Simulation summary

According to r2SCAN+rVV10, triclinic Na₇CaSi₈O₇N₉ (No. 1) has a total magnetization per formula unit of 0.00 μB.
According to r²SCAN, orthorhombic K₂Hf₂O₅ (No. 52) has a total magnetization per formula unit of 0.00 μB.